First-principles data

Crystal, Space group, Functional, Remark, Result
Mg5ZnO6, C2/m, GGA-PBEsol, -, unit-cell volume 225.6 Å³; number of atoms in the cell 24
CuW2Ta2, I4/mmm, HSE06 hybrid DFT, -, unit cell volume (10 atoms) 159.9 Å³; volume per atom 15.99 Å³
Cu3MnSb2, P4mm, r2SCAN meta-GGA, -, cell volume (Z = 1) 102.7 Å³
CoNiAl3, P3m1, EAM (force field), -, unit-cell volume (Z = 1) 78.01 Å³; volume per atom 15.60 Å³
PtFeLi3O5, P21/m, r²SCAN+U, -, unit cell volume 187.0 Å³; number of formula units Z 2
CdRb2SiTe4, I-42m, HSE06 hybrid DFT, -, volume of the unit cell 581.6 Å³; number of atoms in the cell 16
ordered W0.5Mo0.5, P21/m, EAM (force field), -, unit cell volume (4 atoms) 63.38 Å³
GaV3B8, P-6m2, GGA-PBEsol, -, unit cell volume (Z = 1) 100.9 Å³
Ti2ZrYP2, I4mm, GGA-PBEsol, -, volume of the unit cell (Z = 2) 204.9 Å³
ZnLi4N2, R-3m, DFT-LDA, -, "cell volume (hexagonal axes, 21 atoms) 207.7 Å³; volume per atom 9.892 Å³"
PbMgCs2Se3S, Cm, GGA-PBEsol, -, cell volume V (16 atoms) 506.4 Å³
Cu3Au-type SnPd3, -, rSCAN, -, cell volume (Z = 1) 64.26 Å³; volume per atom 16.07 Å³
Co4ThLa, R3m, r2SCAN meta-GGA, -, unit-cell volume (hexagonal axes) 295.9 Å³; number of atoms in the cell 18
Al2PAs, R3m, PET-OMAD-S+D3(BJ) (machine-learned potential), -, cell volume V (hexagonal axes) 252.8 Å³; number of formula units Z 3
SrMn2Al9, P6/mmm, PET-OMat-S (machine-learned potential), doubtful: it relaxed to a cell whose proportions differ from the given one's by over 8%, cell volume V (Z = 1) 216.3 Å³
MoSiC2, R3m, GGA-PBEsol, -, "unit cell volume (hexagonal axes, Z = 3) 137.8 Å³"